Compound & Symmetry & Theory & Result \\
\hline
CuAlS2 & P3m1, trigonal & DFT-LDA & unit cell volume (Z = 1) 63.04 Å³ \\
Zn4As2S & P4/mmm, tetragonal & GGA-PBE & cell volume 139.2 Å³; number of formula units Z 1 \\
Sc3AsTe3 & P21/m & r²SCAN & volume of the conventional unit cell (14 atoms) 379.5 Å³ \\
Ta6PdSbSe & P4mm & rev-vdW-DF2 & unit cell volume 339.8 Å³; number of formula units Z 2; volume per atom 18.88 Å³ \\
Hf2CSe & R3m, rhombohedral & GGA-PBEsol & cell volume (hexagonal axes) 184.9 Å³; number of atoms in the cell 12 \\
MgCdSTe & Amm2, orthorhombic & GGA-PBEsol & conventional cell volume 187.1 Å³; number of formula units Z 2; volume per atom 23.39 Å³ \\
Hf5MnRu4 & P4/mmm, tetragonal & r²SCAN & volume of the conventional unit cell 165.9 Å³; number of atoms in the cell 10 \\
Zr4S5Se3 & Cm, monoclinic & r²SCAN+D3(BJ) & volume of the unit cell 570.8 Å³; number of formula units Z 2 \\